First-principles data

The silver–vacancy complex (Ag_Zn–Va_O) in wurtzite ZnO (P6_3mc, hexagonal) was studied in r2SCAN, where its minimum computed energy of the pair at 3.23 Å relative to the pair at its shortest separation (total charge +1) equals 0.90 eV, its minimum computed energy of the pair at 3.79 Å relative to the pair at its shortest separation (total charge +1) equals 1.08 eV and its minimum computed energy of the pair at 4.57 Å relative to the pair at its shortest separation (total charge +1) equals 1.00 eV.
Ca on Al's site next to Li on Al's site in wurtzite AlN (P63mc) was studied in r2SCAN, where its minimum computed energy of the pair at 4.37 Å relative to the pair at its shortest separation (total charge -3) equals -0.19 eV.
The tin–zinc complex (Sn_Ga–Zn_Ga) in InGaZnO4 (P2/m, monoclinic) (an ordered alloy) was studied in r2SCAN, where its minimum computed energy of the pair at 4.51 Å relative to the pair at its shortest separation (total charge 0) equals 0.24 eV and its minimum computed energy of the pair at 4.61 Å relative to the pair at its shortest separation (total charge 0) equals 0.25 eV.
The beryllium–sulfur complex (Be_Ga–S_N) in alpha-GaN was studied in r2SCAN, where its minimum computed energy of the pair at 3.23 Å relative to the pair at its shortest separation (total charge 0) equals 0.83 eV, its minimum computed energy of the pair at 3.73 Å relative to the pair at its shortest separation (total charge 0) equals 0.80 eV, its minimum computed energy of the pair at 3.74 Å relative to the pair at its shortest separation (total charge 0) equals 0.78 eV and its minimum computed energy of the pair at 4.54 Å relative to the pair at its shortest separation (total charge 0) equals 0.74 eV.
Cl on S's site next to W on Mo's site in 2H-MoS2 (P63/mmc) was studied in r2SCAN, where its minimum computed energy of the pair at 3.98 Å relative to the pair at its shortest separation (total charge +1) equals -0.07 eV, its minimum computed energy of the pair at 4.61 Å relative to the pair at its shortest separation (total charge +1) equals -0.05 eV and its minimum computed energy of the pair at 5.08 Å relative to the pair at its shortest separation (total charge +1) equals -0.06 eV.
Within r2SCAN, the carbon–silicon complex (C_Si–Si_C) in 4H-SiC (P6_3mc, hexagonal) is found to have a minimum computed energy of the pair at 3.61 Å relative to the pair at its shortest separation (total charge 0) of 2.45 eV.